Calculated properties

Formula	Symmetry	Theory	Result
rhombohedral Al1 N5 Sc4	R-3m, #166	r2SCAN	unit-cell volume (hexagonal axes) 322.6 Å³; number of formula units Z 3
cubic Ba4 O1 S3	Pm-3m, #221	PBEsol	unit-cell volume (8 atoms) 236.0 Å³; volume per atom 29.50 Å³
rhombohedral Bi1 O3 Y1	R-3, #148	HSE06+D3(BJ)	unit-cell volume (hexagonal axes, Z = 6) 444.7 Å³
trigonal Cd2 S2 Te1 Zn1	P3m1, #156	Stillinger-Weber (force field)	unit-cell volume 154.4 Å³; number of formula units Z 1